Calculated properties

1. Y6Rh2Ge (Immm): DFT (r2SCAN) 4d-projected electron count per Y site in the occupied bands 2.0, occupied Y 4d band centre relative to EF -1.81 eV, 4d-projected electron count per Rh site in the occupied bands 8.4, occupied Rh 4d band centre relative to EF -2.78 eV, 4s-projected electron count per Ge site in the occupied bands 1.4, occupied Ge 4s band centre relative to EF -8.55 eV
2. Tl2PaPuSe4 (P2/m): r2SCAN+rVV10 net spin moment 0.00 μB/atom
3. ordered Mg0.5Hg1.5La (P4/mmm): DFT-PBEsol V/N 25.1 Å³ per atom
4. Dy3CuGeS7 (P63): DFT (r2SCAN) mean on-site interatomic force constant (IFC) for Dy 115 N/m, mean on-site interatomic force constant (IFC) for Cu 111 N/m, mean on-site interatomic force constant (IFC) for Ge 273 N/m, mean on-site interatomic force constant (IFC) for S 136 N/m
5. C9H9CuNO2S (P-1): r2SCAN+rVV10 elastic stiffness constant C44 4.6 GPa, elastic stiffness constant C55 10.2 GPa, elastic stiffness constant C66 6.4 GPa, elastic stiffness constant C14 -1.1 GPa, elastic stiffness constant C15 -2.6 GPa, elastic stiffness constant C16 2.8 GPa
6. CaFe3O4 (I-42m): DFT (r2SCAN) compression modulus 134 GPa
7. silica (SiO2) (P42/mnm), at the lattice parameters of GeO2: WC computed minimum vertical band gap 2.568 eV
8. YNiZn4 (Pmma): DFT (r2SCAN) Fermi-level DOS projected onto Y 4d orbitals (per eV per Y atom) 0.95, Fermi-level DOS projected onto Ni 3d orbitals (per eV per Ni atom) 0.45, Fermi-level DOS projected onto Zn 3d orbitals (per eV per Zn atom) 0.010
9. rock-salt indium phosphide, +2.4% [110] uniaxial strain: r2SCAN+D3(BJ) N(E) within ~0.2 eV of EF 0.494 states/eV per atom, avg. Fermi velocity vF 6.989 10⁵ m/s, stress along the uniaxial loading direction (positive for tension) 2.636 GPa
10. HfPt9In2 (P4/mmm): DFT (r2SCAN) imaginary part of the dielectric constant due to interband transitions at 3 eV 16, imaginary part of the dielectric constant due to interband transitions at 5 eV 8.4
11. Ac4Al3VO12 (Im-3m): r2SCAN+U magnetization 0.099 T
12. Mg8Ir2Zn (C2/m): DFT (r2SCAN) elastic stiffness constant C46 4.7 GPa
13. rock-salt CrN (Fm-3m): DFT (r2SCAN) 3d-projected electron count per Cr site in the occupied bands 4.4, band center ε_3d − E_VBM of occupied Cr states -2.81 eV, 2p-projected electron count per N site in the occupied bands 4.3, band center ε_2p − E_VBM of occupied N states -4.52 eV
14. ordered MnIn0.5Ga0.5 (P4/mmm): HISS lowest zone-centre optic mode frequency (negative when imaginary) 73.09 1/cm
15. Mg2MnMoO6 (P1): r2SCAN+U and HSE06 (remark: signs depend on the cell's orientation) piezo constant e31 0.03 C/m², piezo constant e32 0.05 C/m², piezo constant e33 0.70 C/m², piezo constant e34 -0.26 C/m², piezo constant e35 0.02 C/m², piezo constant e36 0.06 C/m²
16. C10H12Ag2N2O6S8 (P21/c): r2SCAN+rVV10 E_f -0.05 eV atom⁻¹